Mg2NH (I41/amd)
functional: HSE06
calculated band gap E_g: 3.7 eV

cubic ordered Mg₀.₂₅Hg₀.₇₅Se (P-43m, cubic)
functional: r2SCAN
high-frequency dielectric constant ε_∞ (r2SCAN): 9.57

orthorhombic TiPd₃Au₄ (Immm, orthorhombic)
functional: r2SCAN
interband contribution to ε_2 at 0.5 eV: 46
interband contribution to ε_2 at 0.75 eV: 31
interband contribution to ε_2 at 1 eV: 29
interband contribution to ε_2 at 1.25 eV: 38
interband contribution to ε_2 at 1.5 eV: 57
interband contribution to ε_2 at 2 eV: 36

TaPt3 (Pmmn)
functional: r2SCAN
V_zz at the Ta nucleus: 10.6 ×10²¹ V/m²
η_Q(Ta): 0.17
Ta NQCC (absolute value): 812 MHz
highest Ta NQR frequency: 174 MHz

orthorhombic LiAu₅ (Cmmm, orthorhombic)
functional: r2SCAN
V_zz at the Li nucleus: 0.01 ×10²¹ V/m²

triclinic MgMoO₄·H₂O (P-1, triclinic)
functional: r2SCAN
E above hull: 0.0 meV atom⁻¹
cohesive energy per atom: 4.93 eV atom⁻¹
ρ: 3.17 g/cm3

hexagonal K₃NdSi₂O₇ (P6₃/mcm, hexagonal)
functional: r²SCAN shifted to the HSE06 gap
static index of refraction (electronic only): 1.61
ε_∞: 2.58
refractive index at a wavelength of 589 nm: 1.62
double refraction at long wavelengths: 0.003
birefringence at 589 nm: 0.004
Abbe number (ν_d): 56

monoclinic RbNiPdF₆ (C2, monoclinic)
functional: r²SCAN+U shifted to the HSE06 gap
principal index of refraction at λ = 589 nm with vibration direction 14° from c: 1.52
index of refraction at 589 nm along a principal axis tilted 15° from a: 1.59
n_b(589 nm): 1.62

orthorhombic LaCu₃Zn₂ (Cmmm, orthorhombic)
functional: r2SCAN
(ρλ)_max (worst transport axis): 15.1 ×10⁻¹⁶ Ω m²

rhombohedral Rb₄La₃BiSe₈ (R-3m, rhombohedral)
functional: r²SCAN+rVV10
distance between the nearest bismuth and selenium atoms: 2.99 Å
distance between the nearest lanthanum and selenium atoms: 3.02 Å
distance between the nearest rubidium and selenium atoms: 3.44 Å

rhombohedral HfMoC₂ (R3m, rhombohedral), Hᵢ center
functional: r2SCAN
H binding energy (one added atom): -1.43 eV
volume change on inserting one H atom: 2.0 Å³
change in total magnetization of the cell upon insertion of one H atom: 0.00 Bohr magnetons

α-Al2O3 (R-3c), Ge on Al's site next to Hf on Al's site
functional: r2SCAN
metastable E(+2/+1) - E_VBM: 4.35 eV
metastable E(+1/0) - E_VBM: 3.44 eV

a-Si₃N₄, vanadium dopant on a Si site
functional: HSE06
remark: this method missed its lab check in oxides; a learned potential made the glass; only 2 of 6 sites gave a value
spread (1σ) across sites of the vertical defect level above E_v for charge -2 to -1: 0.25 eV

monoclinic MgSbSe₂Br (C2/m, monoclinic)
functional: r2SCAN
volume per atom: 27 Å^3/atom

monoclinic YV₃O₉ (P2₁/m, monoclinic)
functional: Boltzmann equation in r²SCAN
wave-like tunneling fraction of the lattice thermal conductivity at room temperature from the Boltzmann transport equation with r2SCAN: 24.23 %
κ_L,max/κ_L,min (r2SCAN, 300 K): 1.86
lowest directional κ_L at room temperature (r2SCAN): 1.41 W m-1 K-1
mode-averaged phonon linewidth normalized by frequency at room temperature with the r2SCAN meta-GGA: 3.2 %
BTE-calculated mean phonon thermal conductivity κ_ph at room temperature using the r²SCAN functional: 2.19 W m-1 K-1

tetragonal IrPt (P4/nmm, tetragonal)
functional: r2SCAN
calculated band gap E_g: 0.0 eV

trigonal Te (P3₁21, trigonal)
functional: PBEsol
incompressibility: 36 GPa
experiment: bulk modulus 23 GPa (298 K, isothermal)

tetragonal Mn₉Al (P4/m, tetragonal)
functional: r2SCAN
shear modulus: 61 GPa
Young's modulus of elasticity: 146 GPa

cubic NaRa₂O₆Br (Fm-3m, cubic)
functional: r2SCAN
ε(0): 12

2H-WTe₂, +2.4% biaxial strain in (0001), no Poisson relaxation
functional: LDA
frequency of the lowest Γ-point optical mode (negative values denote imaginary frequencies): 24.96 1/cm

film of Ta₃S₂(010) (Aem2) on SrTa₂O₆(100) (Pnma)
functional: r²SCAN+rVV10 with HSE06 band edges
remark: this method failed a lab check: a barrier's change between two metals on one substrate
barrier height Φ_Bn: 1.21 eV
barrier height Φ_Bp: 3.59 eV

brannerite-type MgV₂O₆, Mgᵢ center, in the growth environment that most promotes this defect
functional: r²SCAN with HSE06 band edges
remark: further charges may be stable
formation energy ΔE_f with the Fermi level at the center of the bandgap: 0.95 eV

cubic Mg₆Bi₃As (Ia-3, cubic)
functional: r2SCAN
magnetic moment: 0.0 Bohr magnetons per atom

monoclinic Y₃In₅S₁₂ (P2₁/m, monoclinic)
functional: r2SCAN
distance between the nearest indium and sulfur atoms: 2.46 Å
distance between the nearest yttrium and sulfur atoms: 2.71 Å